First-principles data

Crystal  System  Theory  Remark  Electron barrier change due to interface doping, Φ_Bn(doped) − Φ_Bn(clean) [eV]
interfacial Zn occupying the Ga site in the HfN(111)/GaN(0001) junction  2.85×10¹⁴ cm⁻²  r²SCAN  another sort of site lies lower; a lone dopant may differ; an idealized interface; this method failed its lab check on Si and Ge  1.03
Ti5Si3(0001)/Si(111) contact with Sn dopant atoms on interfacial Si sites  1.95×10¹⁴ cm⁻²  r²SCAN  another sort of site lies lower; a lone dopant may differ; an idealized interface; this method failed its lab check  -0.11
NiSi2(001)/Si(001) interface with As substituted for Si  1.69×10¹⁴ cm⁻²  r²SCAN  the Fermi level reaches a band edge; an idealized interface; this method failed its lab check  -0.26
NiGe(001)/Ge(001) interface with Al substituted for Ge  1.03×10¹⁴ cm⁻²  r²SCAN  the Fermi level reaches a band edge; an idealized interface; this method failed its lab check  0.00
Er3Si5(0001)/Si(111) contact with B dopant atoms on interfacial Si sites  1.3×10¹⁴ cm⁻²  HSE06  another sort of site lies lower; a coarse k-mesh; an idealized interface; the same calculation in r2SCAN failed its lab check  0.59
Ru in place of Ni at the interface of NiGe(001) on Ge(001)  1.03×10¹⁴ per cm²  r²SCAN  the Fermi level reaches a band edge; an idealized interface; this method failed its lab check  0.01